Simulation summary

Q: What does PET-MAD-S 1.6 (machine-learned potential) give for CuSnSbTe (R3m)?
A: The unit cell volume (hexagonal axes) is 362.1 Å³ and the number of atoms in the cell is 12.

Q: What does rVV10 give for Si2H4O2SSe (Pc)?
A: The unit cell volume (Z = 2) is 294.4 Å³.

Q: What does PBEsol give for AlSc5N6 (P-6m2)?
A: The unit cell volume is 151.7 Å³ and the number of atoms in the cell is 12.

Task: estimate the r2SCAN+U result for orthorhombic TiLaO3.
Answer: unit cell volume 252.4 Å³, number of atoms in the cell 20 and volume per atom 12.62 Å³

Q: What does r2SCAN give for PrPdSn (Pnma)?
A: The unit cell volume is 286.8 Å³ and the number of atoms in the cell is 12.

Task: estimate the r2SCAN+U result for VNi23Mg12O36 (Amm2).
Answer: unit cell volume (Z = 2) 1326 Å³ and volume per atom 9.210 Å³

Task: estimate the PBE+D3 result for 2H-SnS2 (P-3m1).
Answer: unit cell volume 69.63 Å³ and number of atoms in the cell 3

Q: What does rigid-ion Morse (force field) give for ScCuO2 (C2/m)?
A: The unit cell volume is 101.8 Å³, the number of formula units Z is 2 and the volume per atom is 12.72 Å³.